First-principles data

time-dependent LDA run on Li2ThS3 (C2/m) finished: energy of the dominant peak in the electron energy-loss spectrum from time-dependent DFT = 17.1 eV
time-dependent LDA run on Th₄CHS (Imma) finished: energy of the dominant peak in the electron energy-loss spectrum from time-dependent DFT = 28.7 eV